DFT results

Formula; Symmetry; Case; Method; Remark; Result
bixbyite scandium(III) oxide; -; interstitial aluminum atom (Al_i); r²SCAN with HSE06 band edges; -; "unpaired-spin count for q = +3 0.00; unpaired-spin count for q = +1 0.00; unpaired-spin count for q = 0 1; unpaired-spin count for q = -1 0.00"
In5As4Sb; I-4m2; -; PET-OMAD-S+D3(BJ) (machine-learned potential); -; volume per atom 28.5 A^3/atom
Zn2Cr3O8; P63mc; at T = 600 K; r²SCAN+U; -; "median phonon MFP for thermal transport 19 nm; v_median of heat-carrying phonons 3.7 km s⁻¹; median lifetime of heat-carrying phonons 4.3 ps"
UIrB3; P63/mmc; -; r²SCAN; -; calculated Eg 0.00 eV
Be2Fe on ZnO (0001); -; -; r²SCAN with HSE06 band edges; this method failed its lab check; "barrier height ΦBn -0.91 eV; barrier height ΦBp 3.41 eV"
VMoCoPt; Pmmm; -; r²SCAN; -; DOS at EF with SOC 0.56 per eV per atom
Be2Ge2P3Sb; C2; -; HSE; -; formation energy per atom -0.22 eV per atom
TiNb3O6; R-3; electrons; HSE06+SOC; -; "Seebeck coefficient α for a doping density of 1e+18/cm³ at 600 K -753 μV/K; Seebeck coefficient α for a doping density of 1e+19/cm³ at 600 K -554 μV/K; Seebeck coefficient α for a doping density of 1e+20/cm³ at 600 K -356 μV/K; Seebeck coefficient α for a doping density of 1e+21/cm³ at 600 K -156 μV/K"